1. Ga2Ge2O7 (space group C2/m, #12): SevenNet-0 (machine-learned potential) conventional cell volume (22 atoms) 257.8 Å³
2. Cs2WO3 (space group P-62c, #190): PET-OMAD-S (machine-learned potential) volume of the unit cell 332.4 Å³, number of formula units Z 2
3. GeSe2 (space group C2/c, #15): r2SCAN+D3(BJ) unit cell volume 349.2 Å³, number of atoms in the cell 12
4. Zr6GaSi (space group P-6m2, #187): GGA-PBEsol volume of the unit cell 156.3 Å³, number of atoms in the cell 8
5. Na2PdAuPb2 (space group F222, #22): PET-OMat-S (machine-learned potential) unit cell volume 580.4 Å³, number of atoms in the cell 24
6. NiCu2 (space group Fm-3m, #225): GGA-PBEsol unit-cell volume 157.9 Å³, number of atoms in the cell 12, volume per atom 13.15 Å³
7. BiSbSTe2 (space group R3m): PBE+D3(BJ) unit cell volume (hexagonal axes, Z = 3) 440.8 Å³
8. diamond-cubic Ge: PET-OMat-S (machine-learned potential) volume of the unit cell 191.9 Å³, number of atoms in the cell 8
9. β-Hf: CHGNet 0.3.0 (machine-learned potential) cell volume V (2 atoms) 44.00 Å³
10. LuTaO4 (space group C2, #5): GGA-PBE volume of the conventional unit cell (48 atoms) 618.5 Å³
11. schafarzikite-type MgSb2O4: r²SCAN volume of the conventional unit cell 430.9 Å³, number of atoms in the cell 28
12. MoBO3 (space group Cmcm): r2SCAN+U conventional cell volume 212.6 Å³, number of formula units Z 4